Calculated properties

crystal; symmetry; theory; result
TbIn2Ga; Fm-3m, cubic; DFT-PBEsol; unit cell volume (16 atoms) 378.0 Å³
MgCd3S2Se2; Cm; DFT-PBEsol; "conventional cell volume 414.4 Å³; number of atoms in the cell 16"
W3Ge2Si4; Fmm2, orthorhombic; SevenNet-l3i5 (machine-learned potential); "conventional cell volume 513.4 Å³; number of atoms in the cell 36; volume per atom 14.26 Å³"
C24H24BN; I-42m; r2SCAN+rVV10; unit cell volume (Z = 2) 974.0 Å³